Simulation summary

1. ordered Al0.75In0.25N [P-43m, no. 215]: DFT-PBEsol birefringence Δn (ne − no) 0.000